Calculated properties

SCAN+rVV10 run on SrNiBr6 [No. 148] finished: unit cell volume (hexagonal axes, 24 atoms) = 681.6 Å³
SevenNet-0 (machine-learned potential) run on GeBiSbSe4 [I-4m2] finished: unit cell volume (Z = 2) = 392.4 Å³, volume per atom = 28.03 Å³
MACE-MPA-0+D3(BJ) (machine-learned potential) run on Rb3TaNb2O9 [Cm] finished: unit cell volume (Z = 2) = 413.8 Å³
r²SCAN run on Ce2Ru2Pb [Cmmm] finished: unit cell volume (10 atoms) = 224.7 Å³
PBEsol run on Fe3SiO [Cmcm] finished: unit cell volume = 203.5 Å³, number of atoms in the cell = 20
SevenNet-l3i5 (machine-learned potential) run on Ti2InN MAX phase finished: unit cell volume = 116.9 Å³, number of atoms in the cell = 8, volume per atom = 14.61 Å³
r²SCAN+D3(BJ)-ATM run on Nb2Se3 [No. 11] finished: unit cell volume = 202.6 Å³, number of formula units Z = 2
r²SCAN+D3(BJ) run on Ca2Al2Te5 [No. 164] finished: unit cell volume = 293.9 Å³, number of formula units Z = 1